hexagonal trisodium phosphide, (10-11) facet, top layer Na, then 2 Na, from the bulk band edges
functional: HSE06
surface IP: 2.82 eV

Mg4HgSe5 (space group I-4m2), (001) surface
functional: r2SCAN+rVV10
surface IP: 6.49 eV

post-perovskite CaPtO3, (0 0 1) facet, top layer CaO, then O, from the bulk band edges
functional: HSE06
surface IP: 4.94 eV

triclinic CaSi2O5, (0 1 1) facet, top layer Si, then O, from the bulk band edges
functional: HSE06
surface IP: 7.75 eV